| Compound | Space group | Method | Result |
|---|---|---|---|
| monoclinic AgCu₂Zn₂ | C2/m, #12 | DFT-r2SCAN | per-atom electron population of the occupied Cu(3d) states 9.8; centre of gravity of the occupied Cu 3d states with respect to the Fermi energy -3.07 eV; per-atom electron population of the occupied Ag(4d) states 9.8; centre of gravity of the occupied Ag 4d states with respect to the Fermi energy -5.56 eV; per-atom electron population of the occupied Zn(3d) states 10; centre of gravity of the occupied Zn 3d states with respect to the Fermi energy -7.76 eV |
| monoclinic IrK₃Rh₂Se₆ | C2/m, #12 | DFT-r2SCAN | per-atom electron population of the occupied K(3p) states 6.0; occupied K 3p band center relative to the valence band maximum -14.54 eV; per-atom electron population of the occupied Rh(4d) states 8.0; occupied Rh 4d band center relative to the valence band maximum -2.22 eV; per-atom electron population of the occupied Ir(5d) states 7.7; occupied Ir 5d band center relative to the valence band maximum -2.29 eV |
| Ta3Nb3Sn2 | Pmm2 | DFT-r2SCAN | per-atom electron population of the occupied Sn(5p) states 2.9; centre of gravity of the occupied Sn 5p states with respect to the Fermi energy -3.37 eV |
| tetragonal Ir₅Rh₄V₄ | I4/m, #87 | DFT-r2SCAN | per-atom electron population of the occupied V(3d) states 3.8; centre of gravity of the occupied V 3d states with respect to the Fermi energy -2.47 eV; per-atom electron population of the occupied Rh(4d) states 8.2; centre of gravity of the occupied Rh 4d states with respect to the Fermi energy -3.10 eV; per-atom electron population of the occupied Ir(5d) states 7.9; centre of gravity of the occupied Ir 5d states with respect to the Fermi energy -3.74 eV |
| monoclinic Ag₄Ca₂Sr₃ | C2/m, #12 | DFT-r2SCAN | per-atom electron population of the occupied Ag(4d) states 9.9; centre of gravity of the occupied Ag 4d states with respect to the Fermi energy -5.04 eV |
| orthorhombic Bi₂Cs₃Sc | Ibam, #72 | r2SCAN+rVV10 | per-atom electron population of the occupied Bi(6p) states 4.5; occupied Bi 6p band center relative to the valence band maximum -1.10 eV |
| La3ScO6 | Cmc21 | DFT-r2SCAN | per-atom electron population of the occupied O(2p) states 4.8; occupied O 2p band center relative to the valence band maximum -1.22 eV |
| rhombohedral CmI₃ | R-3, #148 | r2SCAN+rVV10 | number of electrons in occupied 6d states per curium atom 1.9; number of electrons in occupied 5f states per curium atom 7.2; centroid of the occupied Cm 5f PDOS (VBM set to zero) -2.55 eV; per-atom electron population of the occupied I(5p) states 5.2; occupied I 5p band center relative to the valence band maximum -1.35 eV |
| LaYPtZn | Amm2 | DFT-r2SCAN | per-atom electron population of the occupied La(5d) states 2.5; centre of gravity of the occupied La 5d states with respect to the Fermi energy -2.03 eV; per-atom electron population of the occupied La(4f) states 0.2; centre of gravity of the occupied La 4f states with respect to the Fermi energy -1.77 eV; per-atom electron population of the occupied Y(4d) states 2.0; centre of gravity of the occupied Y 4d states with respect to the Fermi energy -1.99 eV |
| scheelite-type BaMoO4 | I41/a | DFT-r2SCAN | per-atom electron population of the occupied Ba(5p) states 5.9; occupied Ba 5p band center relative to the valence band maximum -9.64 eV; per-atom electron population of the occupied Mo(4d) states 3.4; occupied Mo 4d band center relative to the valence band maximum -3.28 eV; per-atom electron population of the occupied O(2p) states 4.9; occupied O 2p band center relative to the valence band maximum -1.60 eV |
| tetragonal P₂SbSr₅ | I4/mcm, #140 | r2SCAN+rVV10 | per-atom electron population of the occupied Sb(5s) states 1.8; occupied Sb 5s band center relative to the valence band maximum -8.79 eV; per-atom electron population of the occupied Sb(5p) states 4.9; occupied Sb 5p band center relative to the valence band maximum -1.93 eV; per-atom electron population of the occupied P(3p) states 4.9; occupied P 3p band center relative to the valence band maximum -1.97 eV |
| triclinic C₁₈H₃₀Br₂N₆O₈ | P-1, #2 | r2SCAN+rVV10 | per-atom electron population of the occupied C(2p) states 2.5; occupied C 2p band center relative to the valence band maximum -5.40 eV; per-atom electron population of the occupied H(1s) states 0.5; occupied H 1s band center relative to the valence band maximum -6.20 eV; per-atom electron population of the occupied O(2p) states 4.9; occupied O 2p band center relative to the valence band maximum -3.45 eV |
| hexagonal AlIr₂Mg₄Si | P-6m2, #187 | DFT-r2SCAN | per-atom electron population of the occupied Ir(5d) states 8.5; centre of gravity of the occupied Ir 5d states with respect to the Fermi energy -2.83 eV; per-atom electron population of the occupied Al(3p) states 2.6; centre of gravity of the occupied Al 3p states with respect to the Fermi energy -3.23 eV; per-atom electron population of the occupied Si(3p) states 3.4; centre of gravity of the occupied Si 3p states with respect to the Fermi energy -3.61 eV |
| Ba2Pd3As | Pmm2 | DFT-r2SCAN | per-atom electron population of the occupied Ba(5p) states 6.0; centre of gravity of the occupied Ba 5p states with respect to the Fermi energy -13.37 eV; per-atom electron population of the occupied Pd(4d) states 9.5; centre of gravity of the occupied Pd 4d states with respect to the Fermi energy -2.52 eV; per-atom electron population of the occupied As(4s) states 1.7; centre of gravity of the occupied As 4s states with respect to the Fermi energy -10.74 eV |
| triclinic C₃₂H₂₂O₂ | P-1, #2 | r2SCAN+rVV10 | per-atom electron population of the occupied C(2p) states 2.7; occupied C 2p band center relative to the valence band maximum -5.50 eV; per-atom electron population of the occupied H(1s) states 0.7; occupied H 1s band center relative to the valence band maximum -6.58 eV; per-atom electron population of the occupied O(2p) states 4.5; occupied O 2p band center relative to the valence band maximum -4.64 eV |
| orthorhombic LuO₃RbZn | Cmcm, #63 | DFT-r2SCAN | per-atom electron population of the occupied Rb(4p) states 6.0; occupied Rb 4p band center relative to the valence band maximum -9.97 eV; per-atom electron population of the occupied Lu(5d) states 1.3; occupied Lu 5d band center relative to the valence band maximum -2.75 eV; per-atom electron population of the occupied Lu(4f) states 14; occupied Lu 4f band center relative to the valence band maximum -1.92 eV |
| tetragonal Cu₄Si₄Ta₅ | I4/m, #87 | DFT-r2SCAN | per-atom electron population of the occupied Ta(5d) states 4.2; centre of gravity of the occupied Ta 5d states with respect to the Fermi energy -2.75 eV; per-atom electron population of the occupied Cu(3d) states 9.7; centre of gravity of the occupied Cu 3d states with respect to the Fermi energy -3.96 eV; per-atom electron population of the occupied Si(3p) states 3.2; centre of gravity of the occupied Si 3p states with respect to the Fermi energy -4.26 eV |
| orthorhombic Ca₂IrNiZn | Imm2, #44 | DFT-r2SCAN | per-atom electron population of the occupied Ni(3d) states 9.1; centre of gravity of the occupied Ni 3d states with respect to the Fermi energy -1.46 eV; per-atom electron population of the occupied Ir(5d) states 8.7; centre of gravity of the occupied Ir 5d states with respect to the Fermi energy -2.25 eV; per-atom electron population of the occupied Zn(3d) states 10; centre of gravity of the occupied Zn 3d states with respect to the Fermi energy -7.19 eV |
| monoclinic C₇H₅KOS | C2/c, #15 | r2SCAN+rVV10 | per-atom electron population of the occupied O(2p) states 4.6; occupied O 2p band center relative to the valence band maximum -3.54 eV; per-atom electron population of the occupied S(3p) states 4.5; occupied S 3p band center relative to the valence band maximum -1.04 eV |
| Li3Mg3In2 | R3m | DFT-r2SCAN | per-atom electron population of the occupied In(5s) states 1.5; centre of gravity of the occupied In 5s states with respect to the Fermi energy -5.81 eV; per-atom electron population of the occupied In(5p) states 3.8; centre of gravity of the occupied In 5p states with respect to the Fermi energy -2.04 eV |
| 4H-BaO₃Ru | - | DFT-r2SCAN | per-atom electron population of the occupied Ba(5p) states 5.9; centre of gravity of the occupied Ba 5p states with respect to the Fermi energy -12.45 eV; per-atom electron population of the occupied Ru(4d) states 5.9; centre of gravity of the occupied Ru 4d states with respect to the Fermi energy -4.06 eV; per-atom electron population of the occupied O(2p) states 4.9; centre of gravity of the occupied O 2p states with respect to the Fermi energy -4.29 eV |
| rhombohedral Cu₃Te₃Y | R-3, #148 | DFT-r2SCAN | per-atom electron population of the occupied Y(4d) states 2.0; per-atom electron population of the occupied Cu(3d) states 9.8; occupied Cu 3d band center relative to the valence band maximum -2.70 eV; per-atom electron population of the occupied Te(5s) states 1.7; occupied Te 5s band center relative to the valence band maximum -12.04 eV; per-atom electron population of the occupied Te(5p) states 4.7 |
| orthorhombic PtRhZr₄ | Cmmm, #65 | DFT-r2SCAN | per-atom electron population of the occupied Zr(4d) states 3.0; centre of gravity of the occupied Zr 4d states with respect to the Fermi energy -1.87 eV; per-atom electron population of the occupied Rh(4d) states 8.3; centre of gravity of the occupied Rh 4d states with respect to the Fermi energy -2.79 eV; per-atom electron population of the occupied Pt(5d) states 8.9; centre of gravity of the occupied Pt 5d states with respect to the Fermi energy -4.13 eV |
| orthorhombic AlGeLaY | Amm2, #38 | DFT-r2SCAN | per-atom electron population of the occupied La(5d) states 2.3; centre of gravity of the occupied La 5d states with respect to the Fermi energy -1.65 eV; per-atom electron population of the occupied La(4f) states 0.1; centre of gravity of the occupied La 4f states with respect to the Fermi energy -1.41 eV; per-atom electron population of the occupied Y(4d) states 1.9; centre of gravity of the occupied Y 4d states with respect to the Fermi energy -1.74 eV |